First-principles data

HSE06 + spin-orbit coupling run on MgSe/Zn0.625Mg0.375Se0.8125Te0.1875 on InP(001) finished: conduction band offset Ec(Zn₀.₆₂₅Mg₀.₃₇₅Se₀.₈₁₂₅Te₀.₁₈₇₅) − Ec(MgSe) = -0.333 eV, valence band offset Ev(MgSe) − Ev(Zn₀.₆₂₅Mg₀.₃₇₅Se₀.₈₁₂₅Te₀.₁₈₇₅) = -0.878 eV, calculated bandgap of MgSe = 3.524 eV, calculated bandgap of Zn₀.₆₂₅Mg₀.₃₇₅Se₀.₈₁₂₅Te₀.₁₈₇₅ = 2.312 eV
HSE06 + spin-orbit coupling run on In0.5625Al0.1875Ga0.25As0.625P0.375/In0.625Ga0.375As on InP(001) finished: conduction band offset Ec(In₀.₆₂₅Ga₀.₃₇₅As) − Ec(In₀.₅₆₂₅Al₀.₁₈₇₅Ga₀.₂₅As₀.₆₂₅P₀.₃₇₅) = -0.397 eV, valence band offset Ev(In₀.₅₆₂₅Al₀.₁₈₇₅Ga₀.₂₅As₀.₆₂₅P₀.₃₇₅) − Ev(In₀.₆₂₅Ga₀.₃₇₅As) = -0.236 eV, calculated bandgap of In₀.₅₆₂₅Al₀.₁₈₇₅Ga₀.₂₅As₀.₆₂₅P₀.₃₇₅ = 1.17 eV, calculated bandgap of In₀.₆₂₅Ga₀.₃₇₅As = 0.536 eV
HSE06 + spin-orbit coupling run on MgSe₀.₅₆₂₅S₀.₄₃₇₅/Mg₀.₄₃₇₅Cd₀.₅₆₂₅S heterojunction, (001) orientation, at the in-plane lattice constant of InP finished: conduction band offset Ec(Cd₀.₅₆₂₅Mg₀.₄₃₇₅S) − Ec(MgS₀.₄₃₇₅Se₀.₅₆₂₅) = -0.806 eV, valence band offset Ev(MgS₀.₄₃₇₅Se₀.₅₆₂₅) − Ev(Cd₀.₅₆₂₅Mg₀.₄₃₇₅S) = -0.035 eV, calculated bandgap of MgSe0.5625S0.4375 = 3.729 eV, calculated bandgap of Mg0.4375Cd0.5625S = 2.887 eV
HSE06 + spin-orbit coupling run on Si0.1875Ge0.8125/Si0.90625Sn0.09375 on Si0.5Ge0.5(001) finished: conduction band offset Ec(Si₀.₉₀₆₂₅Sn₀.₀₉₃₇₅) − Ec(Si₀.₁₈₇₅Ge₀.₈₁₂₅) = -0.424 eV, valence band offset Ev(Si₀.₁₈₇₅Ge₀.₈₁₂₅) − Ev(Si₀.₉₀₆₂₅Sn₀.₀₉₃₇₅) = 0.451 eV, calculated bandgap of Si₀.₁₈₇₅Ge₀.₈₁₂₅ = 0.812 eV, calculated bandgap of Si₀.₉₀₆₂₅Sn₀.₀₉₃₇₅ = 0.839 eV